DFT results

formula, symmetry, case, functional, remark, result, experiment
CsK2NbO4, I-42m, -, r2SCAN, -, mean Bader charge (Cs) 0.86 e; mean Bader charge (K) 0.85 e; mean Bader charge (Nb) 2.61 e; mean Bader charge (O) -1.29 e, -
TbCd3, P63/mmc, -, r2SCAN, -, superconducting gap without 4f moments 0.030 meV; London penetration depth without 4f moments 54 nm; coherence length without 4f moments 2900 nm; Sommerfeld coefficient with phonon enhancement 6.3 mJ/(K² mol of formula units); states of both spins at Fermi level 0.47 per eV per atom; plasma energy 4.3 eV, -
Mn2AlPb, I4mm, -, LDA, "doubtful: differences from other cells or methods may come from unequal k-meshes, smearings or other settings", lowest optical phonon at the zone centre (negative if imaginary) 62.97 cm⁻¹, -
Cd2P2O7, P-1, holes, r2SCAN + spin-orbit coupling, -, highest power factor over relaxation time (300 K) 9.5 ×10¹⁰ W/(m K² s); highest power factor over relaxation time (600 K) 19 ×10¹⁰ W/(m K² s); highest power factor over relaxation time (900 K) 21 ×10¹⁰ W/(m K² s), -
ordered MnGa0.5Al0.5, Pmmm, -, PBEsol, -, "plasma energy (carriers by spin, each) 2.8 eV; states at Fermi level (carriers by spin, each) 0.22 per eV per atom; electron phonon coupling lambda (carriers by spin, each) 0.24; transport electron phonon coupling (carriers by spin, each) 0.25", -
Sr3CuIn3, C2/m, -, r2SCAN, -, nearest neighbours (Cu–In) 2.73 Å; nearest neighbours (In–In) 3.09 Å; nearest neighbours (Sr–Cu) 3.21 Å; nearest neighbours (Sr–In) 3.41 Å, -
wurtzite-kesterite copper zinc silicon sulfide, -, -, HSE06, -, calculated least direct gap 3.06 eV; calculated band gap with spin-orbit coupling 3.05 eV, "Cu2ZnSiS4 (orthorhombic, wurtzite-derived, Pmn21): band gap 3.25 eV; Cu2ZnSiS4 (wurtz-stannite, Pmn21): smallest direct gap 3.39 eV (single crystal, E perpendicular to c, extrapolated to 0 K, piezoreflectance)"
CsZnTiOF5, Imma, -, r2SCAN, -, energy above hull 22 meV/atom; cohesive energy 4.74 eV/atom; density 4.27 g/cm³, -
(NH4)2NaCrF6, Fm-3m, -, r2SCAN+U, -, energy above hull 0.0 meV/atom; density 2.46 g/cm³, -
barium metasilicate, P21/c, -, r2SCAN, -, formation energy -3.2 eV/atom, "BaSiO3 (P212121): formation enthalpy -1623.6 kJ/mol, or -3.3655 eV/atom (298 K)"
barium ditelluride, I4/mcm, "point defect Sb_Te, in the growth limit that most favours this defect", r2SCAN+rVV10 with HSE06 band edges, -, formation energy with Fermi level at valence band top (charge +1) 1.80 eV; formation energy with Fermi level at valence band top (charge 0) 1.64 eV; formation energy with Fermi level at valence band top (charge -1) 1.85 eV, -
CaPtIn3, I4mm, -, r2SCAN, -, mean Bader basin volume (Ca) 15.6 Å³; mean Bader basin volume (Pt) 29.9 Å³; mean Bader basin volume (In) 25.6 Å³, -
CaPbZn2F8, I-4, -, r2SCAN + spin-orbit coupling, -, valence spin splitting 0.00 meV; conduction spin splitting 110 meV, -
ScPSe3S, P-1, "point defect Br_Se, Wyckoff 2i, at 0.41 0.26 0.37 in direct coordinates", r2SCAN+rVV10 with HSE06 band edges, -, emission width at 300 K (hole capture at charge 0) 0.40 eV, -
(10-11) Au4Ti3O8 surface, R-3m, -, r2SCAN, may be polar, surface energy 0.8 J/m2, -
Fe2Co4AlSi, R-3m, -, r2SCAN + spin-orbit coupling, -, magnetic anisotropy constant 0.030 MJ/m³; magnetic anisotropy energy 0.0027 meV per magnetic atom; spin magnetisation 1.44 T, "Co2FeAl0.5Si0.5 (alloy, Heusler, Fm-3m): saturation moment per atom 1.38 μB (epitaxial film, low temperature, SQUID magnetometry)"
La2ZnSnO6, P21/c, element: Sn, harmonic phonons in HSE06 (as a correction to r2SCAN's), -, root-mean-square displacement of Sn along one axis at 0 K by HSE06 0.0297 Å; root-mean-square displacement of Sn along one axis at 298 K by HSE06 0.06 Å, -
CaMnFeF6, P42nm, -, r2SCAN+U shifted to the HSE06 gap, -, refractive index at long wavelengths 1.49; electronic permittivity 2.22; refractive index at 589 nm 1.50; birefringence at long wavelengths 0.017; birefringence at 589 nm 0.017; Abbe number 67, -
HfIr3, Pm-3m, pressurized to 2 GPa, HSE12, -, lowest optical phonon at the zone centre (negative if imaginary) 146.7 cm⁻¹, -
Pd2PtAgAu4, P4/mmm, -, r2SCAN, -, unscreened plasma energy of free electrons 6.30 eV; least unscreened plasma energy over polarisations 5.90 eV; lowest plasmon 22.27 eV; plasmonic quality −ε1/ε2 at 633 nm 0.59; sunlight absorbed by an opaque piece 34 %; daylight through a 10 nm film 32 %, -
palladium(II) disulfate, P21/c, -, r2SCAN shifted to the HSE06 gap, -, onset of direct absorption at 1 per μm 3.60 eV; calculated onset above band gap 0.03 eV; onset of direct absorption at 10 per μm 3.65 eV; direct absorption at 589 nm 0.00 per μm; efficiency of an ideal solar cell 0.5 μm thick by direct absorption 0.9 %, -
zinc selenite, C2/m, -, r2SCAN+rVV10, -, layer electron affinity 1.43 eV; layer thickness between outermost nuclei 3.80 Å; layer spacing in the crystal 6.34 Å; shortest contact between layers 3.40 Å, -
AgInSeS, I212121, -, r2SCAN+rVV10, -, field gradient Vzz (Se) -15.7 ×10²¹ V/m²; field gradient's asymmetry (Se) 0.75; field gradient Vzz (S) -7.47 ×10²¹ V/m²; field gradient's asymmetry (S) 0.64; quadrupole coupling size (S) 12.5 MHz; highest NQR line (S) 6.68 MHz, -
BaPdSi, P213, hole carriers, HSE06 + spin-orbit coupling, -, highest power factor over relaxation time (300 K) 1.0 ×10¹⁰ W/(m K² s); highest power factor over relaxation time (600 K) 4.1 ×10¹⁰ W/(m K² s); highest power factor over relaxation time (900 K) 8.8 ×10¹⁰ W/(m K² s), -
Ac4PoTe5, P21/c, -, r2SCAN+rVV10, -, volume 38 Å³/atom, -
Ba2MgPt4In3, P-4m2, -, r2SCAN, -, formation energy -0.8 eV/atom, -
LaPd3Pt2, P6/mmm, -, r2SCAN, -, formation energy -0.7 eV/atom, -
Zr3SiO8, I-42m, "point defect Al_Zr, 4d site at (0, 0.5, 0.25)", r2SCAN with HSE06 band edges, -, zero phonon line (electron capture at charge 0) 4.76 eV; relaxation energy (electron capture at charge 0) 1.28 eV; mean phonon energy (electron capture at charge 0) 54 meV; lower bound on the Huang Rhys factor (electron capture at charge 0) 23.6; classical barrier to nonradiative capture (electron capture at charge 0) 2.36 eV; emission peak if radiative (electron capture at charge 0) 3.48 eV, -
ScZnGa, P-6m2, -, r2SCAN, -, bulk modulus 91 GPa, -
CH6N6O, P21/c, -, r2SCAN+rVV10 shifted to the HSE06 gap, -, onset of direct absorption at 1 per μm 5.45 eV; calculated onset above band gap 0.12 eV; onset of direct absorption at 10 per μm 5.45 eV; direct absorption at 589 nm 0.00 per μm; efficiency of an ideal solar cell 0.5 μm thick by direct absorption 0.0 %, -
Cs2Mg2InCl7, I4/mmm, -, r2SCAN+rVV10, -, distance to the next valence band 0.67 eV, -
ordered Ga0.25Sc0.5Al0.25N, Cm, -, HSE06, -, calculated band gap 2.2 eV, -